Calculated properties

We ran DFT-PBEsol on Ni2SnO4 in Fd-3m and found that its unit cell volume is 613.6 Å³ and its number of atoms in the cell is 56. We ran BEEF-vdW on NbS2 in P6_3mc and found that its cell volume (6 atoms) is 127.1 Å³. When 1T-NbSe2 is calculated with rVV10, the unit-cell volume is 68.19 Å³ and the number of atoms in the cell is 3. We ran DFT-PBE on RbKLa2S4 in C2/m and found that its conventional cell volume (16 atoms) is 485.7 Å³. We ran AM05 on Mo2Ti3Mn in R-3m and found that its volume of the conventional unit cell (hexagonal axes, Z = 3) is 265.0 Å³. When LiMgPtSb in F-43m is calculated with DFT-r2SCAN, the volume of the unit cell (Z = 4) is 277.8 Å³. We ran r2SCAN+rVV10 on La2Se3 in I-42d and found that its cell volume is 2227 Å³ and its number of formula units Z is 16. We ran DFT-r2SCAN on Hf2V3N5 in C2/m and found that its volume of the conventional unit cell (20 atoms) is 207.4 Å³. We ran DFT-r2SCAN on BaAgAu3 in Cmcm and found that its unit cell volume is 489.6 Å³ and its number of atoms in the cell is 20. When Fe4CoNi3B4 in Amm2 is calculated with DFT-PBEsol, the unit-cell volume is 205.5 Å³ and the number of atoms in the cell is 24. We ran DFT-PBE on CuPt-type In0.5Ga0.5As and found that its unit-cell volume (hexagonal axes, 12 atoms) is 320.3 Å³. When TiTaCu2 in Pmmm is calculated with DFT (LDA), the cell volume (Z = 1) is 54.43 Å³. We ran PET-OMat-S (machine-learned potential) on Hf3Ni2Si3Ge in Cm and found that its volume of the unit cell is 276.5 Å³ and its number of formula units Z is 2. We ran DFT-PBEsol on Ag2CdGeS2Te2 in C2 and found that its unit cell volume (Z = 2) is 419.5 Å³. When LiZrNiIn in P4/nmm is calculated with DFT-PBEsol, the cell volume (8 atoms) is 132.0 Å³ and the volume per atom is 16.49 Å³. When Li2O in P4_2/mnm is calculated with DFT-r2SCAN, the unit cell volume is 56.15 Å³ and the number of formula units Z is 2. We ran DFT-PBE on Ti6V13Ga7 in R-3m and found that its cell volume (hexagonal axes) is 1159 Å³ and its number of atoms in the cell is 78. We ran r2SCAN+rVV10 on Zn2In2S5 in R3m and found that its unit cell volume (hexagonal axes) is 588.3 Å³ and its number of atoms in the cell is 27. We ran PET-OMAD-S (machine-learned potential) on Ta3NbC4 in Pmmm and found that its cell volume is 87.72 Å³ and its number of formula units Z is 1. When SrAg5 in F-43m is calculated with DFT-PBEsol, the unit-cell volume (24 atoms) is 481.3 Å³. When ordered GeSe0.75S0.25 in Pm is calculated with DFT-HSE06, the unit cell volume (8 atoms) is 188.2 Å³ and the volume per atom is 23.53 Å³. When Zn2VN3 in Cmc2_1 is calculated with DFT-r2SCAN, the volume of the conventional unit cell is 275.0 Å³, the number of formula units Z is 4 and the volume per atom is 11.46 Å³. We ran PET-OMAD-S+D3(BJ) (machine-learned potential) on InSiS3 in P-31m and found that its cell volume V (10 atoms) is 201.9 Å³. We ran DFT-r2SCAN on Y2Cu in I4/mmm and found that its unit cell volume is 152.6 Å³ and its number of atoms in the cell is 6. We ran DFT-HSE06 on AlPOS3 in P1 and found that its cell volume V is 127.5 Å³ and its number of atoms in the cell is 6. When NbMo3N4 in P2/m is calculated with DFT-PBE, the conventional cell volume (8 atoms) is 82.19 Å³. When SnGeSe2 in R-3m is calculated with PET-OMAD-S (machine-learned potential), the unit-cell volume (hexagonal axes, 12 atoms) is 285.2 Å³ and the volume per atom is 23.77 Å³. We ran DFT-PBEsol on ordered LaAs0.8P0.2 in I4/mmm and found that its volume of the unit cell (20 atoms) is 563.0 Å³. When CsFeF4 in P-62m is calculated with r2SCAN+U, the unit cell volume is 317.2 Å³ and the number of atoms in the cell is 18. We ran rev-vdW-DF2 on LaRh2AsP in I4mm and found that its volume of the conventional unit cell is 184.6 Å³, its number of formula units Z is 2 and its volume per atom is 18.46 Å³. When CdGa4As4S in R3m is calculated with r2SCAN+rVV10, the unit cell volume (hexagonal axes) is 688.2 Å³ and the number of formula units Z is 3. When ordered BeBr1.5I0.5 in Cm is calculated with rVV10, the conventional cell volume (12 atoms) is 340.8 Å³.